{"compound": "TlAg2AsCl6", "space_group": "R3, No. 146", "method": "r²SCAN with spin–orbit coupling", "band gap Eg including spin-orbit coupling (r2SCAN) [eV]": 2.60}
{"compound": "PdTeI2", "space_group": "P-1, No. 2", "method": "r²SCAN with spin–orbit coupling", "band gap Eg including spin-orbit coupling (r2SCAN) [eV]": 0.18}
{"compound": "C13H13ClN2O", "space_group": "P-1, No. 2", "method": "r²SCAN with spin–orbit coupling", "band gap Eg including spin-orbit coupling (r2SCAN) [eV]": 2.06}
{"compound": "CdGaSbSe", "space_group": "R3m, No. 160", "method": "r²SCAN with spin–orbit coupling", "band gap Eg including spin-orbit coupling (r2SCAN) [eV]": 0.44}
{"compound": "C16H14I2N2", "space_group": "P2_1/c, No. 14", "method": "r²SCAN with spin–orbit coupling", "band gap Eg including spin-orbit coupling (r2SCAN) [eV]": 3.03}
{"compound": "Ba3Sr3As4P2", "space_group": "P-62m", "method": "r²SCAN with spin–orbit coupling", "band gap Eg including spin-orbit coupling (r2SCAN) [eV]": 0.33}
{"compound": "MgF2·2H2O", "space_group": "C2/m, No. 12", "method": "r²SCAN with spin–orbit coupling", "band gap Eg including spin-orbit coupling (r2SCAN) [eV]": 6.37}
{"compound": "C16H10F2N2", "space_group": "P2_1/c, No. 14", "method": "r²SCAN with spin–orbit coupling", "band gap Eg including spin-orbit coupling (r2SCAN) [eV]": 2.58}
{"compound": "Fr2RbTlBr6", "space_group": "Fm-3m, No. 225", "method": "r²SCAN with spin–orbit coupling", "band gap Eg including spin-orbit coupling (r2SCAN) [eV]": 2.00}
{"compound": "KInGa2Cl8", "space_group": "P-3m1, No. 164", "method": "r²SCAN with spin–orbit coupling", "band gap Eg including spin-orbit coupling (r2SCAN) [eV]": 3.93}
{"compound": "YBiO2S", "space_group": "P3m1, No. 156", "method": "r²SCAN with spin–orbit coupling", "band gap Eg including spin-orbit coupling (r2SCAN) [eV]": 2.04}
{"compound": "C3HAg2N3O3", "space_group": "C2/c, No. 15", "method": "r²SCAN with spin–orbit coupling", "band gap Eg including spin-orbit coupling (r2SCAN) [eV]": 2.71}
{"compound": "Na2Sr3Br8", "space_group": "C2/m, No. 12", "method": "r²SCAN with spin–orbit coupling", "band gap Eg including spin-orbit coupling (r2SCAN) [eV]": 4.97}
{"compound": "RbAlF4", "space_group": "P4/mbm, No. 127", "method": "r²SCAN with spin–orbit coupling", "band gap Eg including spin-orbit coupling (r2SCAN) [eV]": 8.19}
{"compound": "C4H16B5NO11", "space_group": "P1, No. 1", "method": "r²SCAN with spin–orbit coupling", "band gap Eg including spin-orbit coupling (r2SCAN) [eV]": 6.17}
{"compound": "Cs2CrO4", "space_group": "Pnma, No. 62", "method": "r²SCAN with spin–orbit coupling", "band gap Eg including spin-orbit coupling (r2SCAN) [eV]": 3.49}